First-principles data

crystal & symmetry & case & theory & remark & result \\
\hline
ScInTeS$_5$ & #1 & - & HSE & - & lowest optical phonon frequency at Γ (imaginary shown as negative) 47.15 1/cm \\
NiWO4 & P2/c & +1.5% biaxial strain in the (010) plane & r²SCAN & not the ground state & lowest optical phonon frequency at Γ (imaginary shown as negative) 91.79 1/cm \\
SiSnO$_4$ & #14 & - & r²SCAN & - & lowest optical phonon frequency at Γ (imaginary shown as negative) 145.6 1/cm; orientation-averaged phonon thermal conductivity at room temperature 12.64 W/mK; mean κ$_{lat}$ of the monoisotopic crystal at room temperature 12.90 W/mK \\
CuInTe2 & I-42d & -3% uniaxial strain along [100] & WC & - & lowest optical phonon frequency at Γ (imaginary shown as negative) 41.13 1/cm \\
Ge2Sn4Se5Te & P3m1 & - & PET-OMAD-S (machine-learned potential) & - & lowest optical phonon frequency at Γ (imaginary shown as negative) 23.81 1/cm \\
MnCoS$_2$ (manganese cobalt sulfide) & #115 & - & r²SCAN+rVV10 & - & lowest optical phonon frequency at Γ (imaginary shown as negative) 249.0 1/cm \\
InGaAl₄As₆ & P3m1 & - & r²SCAN & - & lowest optical phonon frequency at Γ (imaginary shown as negative) 37.00 1/cm; orientation-averaged phonon thermal conductivity at room temperature 26.93 W/mK; 300 K lattice thermal conductivity (LTC) transverse to the c axis 33.86 W/mK; mean κ$_{lat}$ of the monoisotopic crystal at room temperature 27.14 W/mK \\
ZrSSe & #11 & biaxial ε$_∥$ = -0.75%, (100) plane & HSE06+D3 & - & lowest optical phonon frequency at Γ (imaginary shown as negative) 67.26 1/cm \\
CdHgZn$_4$Te$_6$ (cadmium mercury zinc telluride) & #156 & - & r²SCAN & - & lowest optical phonon frequency at Γ (imaginary shown as negative) 18.42 1/cm \\
AlHCl & I4/mmm & - & r²SCAN & - & lowest optical phonon frequency at Γ (imaginary shown as negative) -38.17 1/cm; average electronic part of the relative permittivity 3.623; long-wavelength index of refraction (isotropic average) 1.903; Δn (n$_e$ − n$_o$) -0.314 \\
CuAg2Al & I4/mmm & on the lattice of CuAg2In & PET-MAD-S 1.6 (machine-learned potential) & - & lowest optical phonon frequency at Γ (imaginary shown as negative) 51.08 1/cm \\
TaAu intermetallic & #67 & at p = 20 GPa & r²SCAN & - & lowest optical phonon frequency at Γ (imaginary shown as negative) 56.60 1/cm \\
Ta$_2$HfAsP$_2$ & #38 & - & PET-MAD-S 1.6 (machine-learned potential) & - & lowest optical phonon frequency at Γ (imaginary shown as negative) 119.0 1/cm \\
Pb$_3$Sn$_3$S$_4$Se$_2$ & #156 & -1% [0001] uniaxial strain & r²SCAN & - & lowest optical phonon frequency at Γ (imaginary shown as negative) -39.98 1/cm \\
SrCu$_2$SiS$_4$ & #121 & - & PET-MAD-S 1.6 (machine-learned potential) & - & lowest optical phonon frequency at Γ (imaginary shown as negative) 54.13 1/cm \\
FrInTe$_2$ (francium indium telluride) & #194 & - & PET-MAD-S 1.6 (machine-learned potential) & - & lowest optical phonon frequency at Γ (imaginary shown as negative) 24.03 1/cm \\